Calculated properties

CaCuS$_2$SeY in Cmcm, orthorhombic; r2SCAN with spin–orbit coupling; Seebeck coefficient S (undoped, DOS scattering, 900 K): -656 uV/K